Calculated properties

Calculations on negative charge carriers (e⁻) in TlKCl4 [I41/a] with r2SCAN + SOC yield a highest power factor over relaxation time (300 K) of 3.6 ×10¹⁰ W/(m K² s), a highest power factor over relaxation time (600 K) of 8.6 ×10¹⁰ W/(m K² s) and a highest power factor over relaxation time (900 K) of 13 ×10¹⁰ W/(m K² s).
With r2SCAN + SOC, we obtain for negative charge carriers (e⁻) in Sr3BaGe2 [Pmc21] (remark: The undoped crystal's own electrons and holes change the coefficient by 10 μV/K or more up to 10¹⁸ per cm³ at 600 K and up to 10¹⁹ at 900 K, and the second set's often at heavier doping and lower temperature too. Those values hang on the gap, and on giving electrons and holes the same relaxation time. r2SCAN usually makes a gap too narrow. HSE06 gives these bands a gap of 0.54 eV) a highest power factor over relaxation time (with a coefficient of at least 100 microvolt per K, 300 K) of 2.3 ×10¹⁰ W/(m K² s), a highest power factor over relaxation time (with a coefficient of at least 100 microvolt per K, 600 K) of 6.4 ×10¹⁰ W/(m K² s) and a highest power factor over relaxation time (with a coefficient of at least 100 microvolt per K, 900 K) of 15 ×10¹⁰ W/(m K² s).
Calculations on holes in MgAg2GeSe4 [I-4] with r2SCAN + SOC (remark: The undoped crystal's own electrons and holes change the coefficient by 10 μV/K or more up to 10¹⁸ per cm³ at 900 K, and the second set's often at heavier doping and lower temperature too. Those values hang on the gap, and on giving electrons and holes the same relaxation time. r2SCAN usually makes a gap too narrow. HSE06 gives these bands a gap of 1.54 eV) yield a highest power factor over relaxation time (with a coefficient of at least 100 microvolt per K, 300 K) of 14 ×10¹⁰ W/(m K² s).
Calculations on negative charge carriers (e⁻) in InCdSbS [R3m] with r2SCAN + SOC (remark: The undoped crystal's own electrons and holes change the coefficient by 10 μV/K or more up to 10¹⁹ per cm³ at 300 K, up to 10¹⁹ at 600 K and up to 10²⁰ at 900 K, and the second set's often at heavier doping and lower temperature too. Those values, of which some even have their sign reversed, hang on the gap, and on giving electrons and holes the same relaxation time. r2SCAN usually makes a gap too narrow. HSE06 gives these bands a gap of 0.04 eV) yield a highest power factor over relaxation time (300 K) of 2.5 ×10¹⁰ W/(m K² s), a highest power factor over relaxation time (600 K) of 4.6 ×10¹⁰ W/(m K² s) and a highest power factor over relaxation time (900 K) of 7.6 ×10¹⁰ W/(m K² s).